When orthorhombic ordered Si0.4Ge0.6 (Imma, #74) is calculated with GFN1-xTB (tight binding), the volume of the unit cell is 467.6 Å³, the number of atoms in the cell is 20 and the volume per atom is 23.38 Å³.
When cubic Ir7Cd (Fm-3m, #225) is calculated with HSE06, the volume of the unit cell is 463.1 Å³ and the number of formula units Z is 4.
We ran r2SCAN on Nb7Ge3 (P63mc) and found that its volume of the unit cell (Z = 2) is 351.0 Å³ and its volume per atom is 17.55 Å³.
When hexagonal LaZn2B (P6_222, #180) is calculated with SevenNet-l3i5 (machine-learned potential), the volume of the unit cell is 221.3 Å³ and the number of formula units Z is 3.
When trigonal BaAg2Se2 (P-3m1, #164) is calculated with r²SCAN+rVV10, the volume of the unit cell (Z = 1) is 130.9 Å³.
When trigonal PbGe2SeTe2 (P3m1, #156) is calculated with MACE-MPA-0 (machine-learned potential), the volume of the unit cell (Z = 1) is 175.5 Å³ and the volume per atom is 29.26 Å³.
We ran PBE on B1 niobium(IV) carbide and found that its volume of the unit cell (8 atoms) is 90.10 Å³.
When orthorhombic AgScGeS3 (Cmcm, #63) is calculated with r2SCAN, the volume of the unit cell (Z = 4) is 506.2 Å³.
When cubic TiMnPtIn (F-43m, #216) is calculated with r2SCAN (remark: doubtful), the volume of the unit cell (16 atoms) is 264.4 Å³.
When monoclinic CaIn2F8 (C2/m, #12) is calculated with optB86b-vdW, the volume of the unit cell is 321.6 Å³ and the number of formula units Z is 2.
We ran SCAN on tetragonal BeZnS2 (P-4m2, #115) and found that its volume of the unit cell is 66.97 Å³ and its number of formula units Z is 1.
We ran r²SCAN+U+rVV10 on orthorhombic PbFeU6O16 (Immm, #71) and found that its volume of the unit cell (48 atoms) is 623.5 Å³.
When tetragonal ordered Ba1.5Sr0.5NiSbO6 (P-4m2, #115) is calculated with r2SCAN, the volume of the unit cell is 253.5 Å³, the number of atoms in the cell is 20 and the volume per atom is 12.68 Å³.
We ran r2SCAN on rhombohedral TlBa2TeO6 (R-3, #148) and found that its volume of the unit cell (hexagonal axes, Z = 3) is 472.5 Å³.
When La4AuAg2In (R-3m) is calculated with r2SCAN, the volume of the unit cell (hexagonal axes, Z = 3) is 677.7 Å³.
We ran PBEsol on Ru5Rh (P-6m2) and found that its volume of the unit cell is 80.09 Å³ and its number of formula units Z is 1.
We ran r2SCAN on orthorhombic LaSeF (lanthanum fluoroselenide) (Cmcm, #63) and found that its volume of the unit cell (Z = 4) is 320.4 Å³.
When orthorhombic Sc2AgCu (Cmcm, #63) is calculated with PET-OMat-S (machine-learned potential), the volume of the unit cell (16 atoms) is 300.6 Å³.
When orthorhombic Sn2CO6 (C222, #21) is calculated with PBEsol, the volume of the unit cell is 295.0 Å³, the number of formula units Z is 2 and the volume per atom is 16.39 Å³.
When Zr2TiGa (P4/mmm) is calculated with r2SCAN, the volume of the unit cell (Z = 1) is 76.29 Å³.
We ran r2SCAN on fcc samarium metal and found that its volume of the unit cell is 135.5 Å³ and its number of atoms in the cell is 4.
When monoclinic Pd3Mn7 (C2/m, #12) is calculated with PET-OMat-S (machine-learned potential), the volume of the unit cell (Z = 2) is 291.4 Å³.
We ran r²SCAN+rVV10 on monoclinic CuP2Se6 (C2/c, #15) and found that its volume of the unit cell is 865.4 Å³ and its number of formula units Z is 4.
When hexagonal Mn5Ge (P-62m, #189) is calculated with r2SCAN, the volume of the unit cell (6 atoms) is 65.27 Å³ and the volume per atom is 10.88 Å³.
When triclinic AuSiF6 (P-1, #2) is calculated with r2SCAN, the volume of the unit cell (8 atoms) is 100.9 Å³.
When tetragonal AgHg2InS4 (I-42m, #121) is calculated with r2SCAN, the volume of the unit cell is 405.8 Å³, the number of formula units Z is 2 and the volume per atom is 25.36 Å³.
We ran HSE06 on orthorhombic PtTiCuAl3 (Pmm2, #25) and found that its volume of the unit cell (6 atoms) is 101.7 Å³.
We ran r²SCAN+rVV10 on monoclinic CoAuTe4 (P2/m, #10) and found that its volume of the unit cell (6 atoms) is 151.7 Å³ and its volume per atom is 25.29 Å³.
When TmFeO3 (Pnma) is calculated with RPBE, the volume of the unit cell is 229.8 Å³ and the number of atoms in the cell is 20.
We ran r2SCAN on rhombohedral ordered Sn0.25Ge0.75 (R-3, #148) and found that its volume of the unit cell (hexagonal axes, 24 atoms) is 567.8 Å³.
We ran PBEsol on Hf4CuGa (I422) and found that its volume of the unit cell (Z = 2) is 221.4 Å³.
We ran r2SCAN on tetragonal Ir5Cd2GaB2 (P4/mbm, #127) and found that its volume of the unit cell is 269.4 Å³, its number of atoms in the cell is 20 and its volume per atom is 13.47 Å³.